Computed values

| Crystal | Symmetry | Method | Result |
|---|---|---|---|
| TiSbSe<sub>4</sub> | C2/m | r2SCAN+rVV10 | principal EFG component V<sub>zz</sub> at the Ti site -0.72 ×10²¹ V/m²; η of the EFG at Ti 0.87; magnitude of the Ti quadrupole coupling constant 4.33 MHz; highest nuclear quadrupole resonance frequency of titanium 0.852 MHz; principal EFG component V<sub>zz</sub> at the Sb site 4.02 ×10²¹ V/m²; η of the EFG at Sb 0.39 |
| Ba2Pd6AgGe | C2/m | r2SCAN meta-GGA | principal EFG component V<sub>zz</sub> at the Ge site -13.0 ×10²¹ V/m²; η of the EFG at Ge 0.27; magnitude of the Ge quadrupole coupling constant 61.5 MHz; highest nuclear quadrupole resonance frequency of germanium 10.2 MHz |
| Ni2Mn3V(PO4)6 | P1 | r2SCAN+U | principal EFG component V<sub>zz</sub> at the V site -10.6 ×10²¹ V/m²; η of the EFG at V 0.24; magnitude of the V quadrupole coupling constant 13.3 MHz; highest nuclear quadrupole resonance frequency of vanadium 2.83 MHz |
| CsHgSbTe<sub>3</sub> | Cmc2<sub>1</sub> | r2SCAN+rVV10 | principal EFG component V<sub>zz</sub> at the Cs site 4.12 ×10²¹ V/m²; η of the EFG at Cs 0.04; magnitude of the Cs quadrupole coupling constant 0.342 MHz; highest nuclear quadrupole resonance frequency of cesium 0.073 MHz; principal EFG component V<sub>zz</sub> at the Sb site -2.74 ×10²¹ V/m²; η of the EFG at Sb 0.31 |
| PbZrV<sub>2</sub>O<sub>8</sub> | P-3m1 | r2SCAN meta-GGA | principal EFG component V<sub>zz</sub> at the V site -0.59 ×10²¹ V/m²; η of the EFG at V 0.00; magnitude of the V quadrupole coupling constant 0.743 MHz; highest nuclear quadrupole resonance frequency of vanadium 0.159 MHz |
| LiAgCl<sub>2</sub> | I-42d | r2SCAN meta-GGA | principal EFG component V<sub>zz</sub> at the Cl site -3.35 ×10²¹ V/m²; η of the EFG at Cl 0.39; magnitude of the Cl quadrupole coupling constant 6.62 MHz; highest nuclear quadrupole resonance frequency of chlorine 3.39 MHz |
| LaMgRh<sub>2</sub> | P4/mmm | r2SCAN meta-GGA | principal EFG component V<sub>zz</sub> at the La site 9.64 ×10²¹ V/m²; η of the EFG at La 0.00; magnitude of the La quadrupole coupling constant 48.0 MHz; highest nuclear quadrupole resonance frequency of lanthanum 10.3 MHz; principal EFG component V<sub>zz</sub> at the Mg site -0.87 ×10²¹ V/m²; η of the EFG at Mg 0.00 |
| ScPtGaGe | C2/m | r2SCAN meta-GGA | principal EFG component V<sub>zz</sub> at the Sc site 1.81 ×10²¹ V/m²; η of the EFG at Sc 0.96; magnitude of the Sc quadrupole coupling constant 9.64 MHz; highest nuclear quadrupole resonance frequency of scandium 1.86 MHz; principal EFG component V<sub>zz</sub> at the Ga site 2.48 ×10²¹ V/m²; η of the EFG at Ga 0.96 |
| LiAc<sub>2</sub>FeO<sub>6</sub> | Fm-3m | r2SCAN+U | principal EFG component V<sub>zz</sub> at the Li site 0.00 ×10²¹ V/m²; principal EFG component V<sub>zz</sub> at the Ac site 0.27 ×10²¹ V/m²; principal EFG component V<sub>zz</sub> at the O site 8.58 ×10²¹ V/m²; η of the EFG at O 0.00 |
| IrBrF2 | C2/m | r2SCAN+rVV10 | principal EFG component V<sub>zz</sub> at the Br site -54.4 ×10²¹ V/m²; η of the EFG at Br 0.33; magnitude of the Br quadrupole coupling constant 406 MHz; highest nuclear quadrupole resonance frequency of bromine 207 MHz; principal EFG component V<sub>zz</sub> at the F site -15.2 ×10²¹ V/m²; η of the EFG at F 0.72 |
| Mn<sub>3</sub>PdPt<sub>4</sub> | Cmmm | r2SCAN meta-GGA | principal EFG component V<sub>zz</sub> at the Pd site -1.97 ×10²¹ V/m²; magnitude of the Pd quadrupole coupling constant 31.4 MHz; highest nuclear quadrupole resonance frequency of palladium 9.25 MHz |
| FeNi2Ir | Pmmn | r2SCAN meta-GGA | principal EFG component V<sub>zz</sub> at the Fe site 0.66 ×10²¹ V/m²; principal EFG component V<sub>zz</sub> at the Ni site 2.20 ×10²¹ V/m²; η of the EFG at Ni 0.25; magnitude of the Ni quadrupole coupling constant 8.61 MHz; highest nuclear quadrupole resonance frequency of nickel 4.35 MHz |
| Ba5In2 | C2/c | r2SCAN meta-GGA | principal EFG component V<sub>zz</sub> at the In site 3.44 ×10²¹ V/m²; η of the EFG at In 0.84; magnitude of the In quadrupole coupling constant 64.2 MHz; highest nuclear quadrupole resonance frequency of indium 10.1 MHz |
| La<sub>2</sub>PtGe<sub>6</sub> | C2/m | r2SCAN meta-GGA | principal EFG component V<sub>zz</sub> at the La site -7.11 ×10²¹ V/m²; η of the EFG at La 0.49; magnitude of the La quadrupole coupling constant 35.4 MHz; highest nuclear quadrupole resonance frequency of lanthanum 7.40 MHz |
| Ca<sub>2</sub>Cu<sub>2</sub>In | C2/c | r2SCAN meta-GGA | principal EFG component V<sub>zz</sub> at the Ca site 1.49 ×10²¹ V/m²; η of the EFG at Ca 0.57; magnitude of the Ca quadrupole coupling constant 1.47 MHz; highest nuclear quadrupole resonance frequency of calcium 0.305 MHz; principal EFG component V<sub>zz</sub> at the Cu site 5.53 ×10²¹ V/m²; η of the EFG at Cu 0.09 |
| EuPt<sub>2</sub>InSi | P4/nmm | r2SCAN meta-GGA | principal EFG component V<sub>zz</sub> at the Eu site 7.55 ×10²¹ V/m²; η of the EFG at Eu 0.00; magnitude of the Eu quadrupole coupling constant 165 MHz; highest nuclear quadrupole resonance frequency of europium 49.5 MHz; principal EFG component V<sub>zz</sub> at the In site -6.82 ×10²¹ V/m²; η of the EFG at In 0.05 |
| TaCoRu | P6<sub>3</sub>/mmc | r2SCAN meta-GGA | principal EFG component V<sub>zz</sub> at the Ta site 10.4 ×10²¹ V/m²; η of the EFG at Ta 0.00; magnitude of the Ta quadrupole coupling constant 800 MHz; highest nuclear quadrupole resonance frequency of tantalum 171 MHz; principal EFG component V<sub>zz</sub> at the Co site 7.72 ×10²¹ V/m²; η of the EFG at Co 0.00 |
| CsHg<sub>3</sub>Cl<sub>7</sub> | C2/m | r2SCAN+rVV10 | principal EFG component V<sub>zz</sub> at the Cs site -12.1 ×10²¹ V/m²; η of the EFG at Cs 0.03; magnitude of the Cs quadrupole coupling constant 1.00 MHz; highest nuclear quadrupole resonance frequency of cesium 0.215 MHz |
| AgLa4N | Pmmn, no. 59 | r2SCAN meta-GGA | principal EFG component V<sub>zz</sub> at the Ag site 9.13 ×10²¹ V/m²; η of the EFG at Ag 0.91; principal EFG component V<sub>zz</sub> at the N site 1.91 ×10²¹ V/m²; η of the EFG at N 0.31; magnitude of the N quadrupole coupling constant 0.944 MHz; highest nuclear quadrupole resonance frequency of nitrogen 0.782 MHz |
| TaV<sub>8</sub>W<sub>3</sub> | P3m1 | r2SCAN meta-GGA | principal EFG component V<sub>zz</sub> at the Ta site 4.03 ×10²¹ V/m²; η of the EFG at Ta 0.00; magnitude of the Ta quadrupole coupling constant 309 MHz; highest nuclear quadrupole resonance frequency of tantalum 66.2 MHz |
| Ca<sub>5</sub>Al<sub>2</sub>Sn<sub>5</sub> | C2/m | r2SCAN meta-GGA | principal EFG component V<sub>zz</sub> at the Al site 2.30 ×10²¹ V/m²; η of the EFG at Al 0.48; magnitude of the Al quadrupole coupling constant 8.16 MHz; highest nuclear quadrupole resonance frequency of aluminum 2.35 MHz |
| TmCoSi | Pnma | r2SCAN meta-GGA | principal EFG component V<sub>zz</sub> at the Co site 4.87 ×10²¹ V/m²; η of the EFG at Co 0.93; magnitude of the Co quadrupole coupling constant 49.5 MHz; highest nuclear quadrupole resonance frequency of cobalt 9.62 MHz; principal EFG component V<sub>zz</sub> at the Si site 1.48 ×10²¹ V/m²; η of the EFG at Si 0.68 |
| Ca2PtZn | Amm2 | r2SCAN meta-GGA | principal EFG component V<sub>zz</sub> at the Zn site 5.75 ×10²¹ V/m²; η of the EFG at Zn 0.98; magnitude of the Zn quadrupole coupling constant 17.0 MHz; highest nuclear quadrupole resonance frequency of zinc 4.50 MHz |
| YGaSe<sub>2</sub> | R-3m | r2SCAN+rVV10 | principal EFG component V<sub>zz</sub> at the Y site 0.33 ×10²¹ V/m²; η of the EFG at Y 0.00; principal EFG component V<sub>zz</sub> at the Ga site -0.38 ×10²¹ V/m²; η of the EFG at Ga 0.00; magnitude of the Ga quadrupole coupling constant 1.59 MHz; highest nuclear quadrupole resonance frequency of gallium 0.796 MHz |
| Mg<sub>3</sub>ZrCu<sub>8</sub> | P3m1 | r2SCAN meta-GGA | principal EFG component V<sub>zz</sub> at the Zr site -2.39 ×10²¹ V/m²; η of the EFG at Zr 0.00; magnitude of the Zr quadrupole coupling constant 10.2 MHz; highest nuclear quadrupole resonance frequency of zirconium 3.05 MHz |
| UPb2Cl8 | C2/m, no. 12 | r2SCAN+rVV10 | principal EFG component V<sub>zz</sub> at the Pb site -15.7 ×10²¹ V/m²; η of the EFG at Pb 0.79 |
| La<sub>3</sub>Mg<sub>3</sub>Pt<sub>2</sub>Cu | P-62m | r2SCAN meta-GGA | principal EFG component V<sub>zz</sub> at the La site -5.33 ×10²¹ V/m²; magnitude of the La quadrupole coupling constant 26.5 MHz; highest nuclear quadrupole resonance frequency of lanthanum 5.68 MHz; principal EFG component V<sub>zz</sub> at the Mg site 0.41 ×10²¹ V/m²; η of the EFG at Mg 0.67 |
| LaCuSnSeS<sub>2</sub> | Cmcm | r2SCAN meta-GGA | principal EFG component V<sub>zz</sub> at the S site 2.42 ×10²¹ V/m²; η of the EFG at S 0.36; magnitude of the S quadrupole coupling constant 4.06 MHz; highest nuclear quadrupole resonance frequency of sulfur 2.07 MHz |
| SrPdGa<sub>2</sub>Ge | Cmcm | r2SCAN meta-GGA | principal EFG component V<sub>zz</sub> at the Sr site -2.09 ×10²¹ V/m²; η of the EFG at Sr 0.29; magnitude of the Sr quadrupole coupling constant 15.4 MHz; highest nuclear quadrupole resonance frequency of strontium 2.56 MHz; principal EFG component V<sub>zz</sub> at the Pd site 5.89 ×10²¹ V/m²; η of the EFG at Pd 0.03 |
| C<sub>11</sub>H<sub>8</sub>Cl<sub>3</sub>HgN<sub>3</sub>O | P-1 | r2SCAN+rVV10 | principal EFG component V<sub>zz</sub> at the O site -15.4 ×10²¹ V/m²; magnitude of the O quadrupole coupling constant 9.51 MHz; highest nuclear quadrupole resonance frequency of oxygen 2.84 MHz |
| La<sub>2</sub>AuGa | Amm2 | r2SCAN meta-GGA | principal EFG component V<sub>zz</sub> at the Ga site 2.86 ×10²¹ V/m²; η of the EFG at Ga 0.20; magnitude of the Ga quadrupole coupling constant 11.8 MHz; highest nuclear quadrupole resonance frequency of gallium 5.95 MHz |
| Ru<sub>3</sub>Ir | P6<sub>3</sub>/mmc | r2SCAN meta-GGA | principal EFG component V<sub>zz</sub> at the Ru site -0.64 ×10²¹ V/m²; magnitude of the Ru quadrupole coupling constant 7.17 MHz; highest nuclear quadrupole resonance frequency of ruthenium 2.07 MHz |